Simulation summary

orthorhombic Cr2 Se2 Te1 [Immm]
functional: r2SCAN
magnetisation μ_0M: 0.60 T
Fermi-level spin polarization: 100 %

tetragonal F6 Mg2 V1 [P4₂/mnm]
functional: HSE06
highest V on-site moment magnitude within atom-centered spheres: 2.28 μB

anatase (TiO₂), interstitial iron atom (Feᵢ)
functional: r2SCAN with HSE06 band edges
remark: further charges may be stable
(4+/3+) CTL above the VBM: 1.71 eV
(4+/3+) CTL below the CBM: 1.93 eV
(3+/2+) CTL above the VBM: 2.55 eV
(2+/1+) CTL above the VBM: 3.11 eV

trigonal C7 S2 V1 [P3]
functional: r2SCAN
remark: the magnetic order is undecided
magnetic moment: 0.10 μB per atom

rhombohedral B6 Ba6 O18 Sr1 Zr1 [R3̄], aluminum on the zirconium site (AlZr), in the growth that favours it most
functional: r2SCAN with HSE06 band edges
remark: further charges may be stable
formation energy at the VBM for charge state -1: 1.90 eV

CuAlSe2 [P42/m]
functional: r2SCAN+rVV10
elastic stiffness C11: 26.1 GPa
elastic stiffness C12: 15.3 GPa
elastic stiffness C13: 5.7 GPa
elastic stiffness C33: 56.8 GPa
elastic stiffness C44: 4.1 GPa
elastic stiffness C66: 15.1 GPa

rhombohedral Cs1 Sc1 Se2 [R3̄m]
functional: r2SCAN+rVV10 shifted to the HSE06 gap
RI at 589 nm (polarization ⊥ c): 2.71
refractive index at 589 nm for light polarized along c: 2.52

trigonal Cu2 Gd1 Lu1 Si2 [P3̄m1], 1 + 1 superlattice
functional: PBEsol
crystal density: 8.084 g/cm3
mean nearest-neighbour distance: 2.565 Å
lattice parameter a: 4.093 Å
c: 7.296 Å
mean separation ⟨d⟩ between gadolinium and its 12 closest neighbors: 3.043 Å
mean separation ⟨d⟩ between lutetium and its 12 closest neighbors: 2.929 Å

rhombohedral As1 B1 N4 Si1 [R3]
functional: r2SCAN
theoretical direct gap E_g,dir: 4.630 eV

monoclinic C₁₆H₁₄CuO₆ [P2₁/c]
functional: r2SCAN+rVV10
occupation n_2p per O atom: 4.7
occupied O 2p band centre relative to the VBM: -4.50 eV

monoclinic Ca1 Fe2 O12 Si4 [C2], at 600 K
functional: r2SCAN+U
a-axis lattice thermal conductivity of a single 100 nm grain: 2.4 W m⁻¹ K⁻¹
lattice thermal conductivity along the b axis within a single 100 nm grain: 2.2 W m⁻¹ K⁻¹
single-grain lattice thermal conductivity κ_l (c axis, 100 nm grain): 3.5 W m⁻¹ K⁻¹

monoclinic C₁₈H₁₄N₂O₄Zn [C2/c]
functional: r2SCAN+SOC
spin-orbit-induced spin splitting in the valence band: 0.00 meV
valence-band spin-splitting constant: 0.00 eV Å
conduction band spin-splitting energy: 0.00 meV
SOC-induced spin-splitting parameter α (conduction band): 0.00 eV Å